DFT results

compound; space group; theory; remark; result
Hg2Cd3S4Se; I-4m2; r²SCAN; -; "cell volume V 528.0 Å³; number of atoms in the cell 20"
CoSnF7; Cmcm; r²SCAN+U; -; "cell volume V (36 atoms) 481.3 Å³; volume per atom 13.37 Å³"
Pb4SbAsBr2; I-4m2; SOGGA; -; "cell volume V 492.8 Å³; number of atoms in the cell 16"
Re2MoS5Te; P3m1; r²SCAN+D3(BJ); doubtful; "cell volume V 169.4 Å³; number of atoms in the cell 9; volume per atom 18.82 Å³"